DFT results

With r2SCAN+rVV10 with HSE06 band edges, we obtain for MoSSe on WTeS (remark: this method failed a lab check: barrier for holes) a hole barrier from the lower sheet into the upper of -0.424 eV.

Calculations on ScZn2Si2 (C2/m, monoclinic) with DFT-r2SCAN yield a bulk modulus of 87 GPa.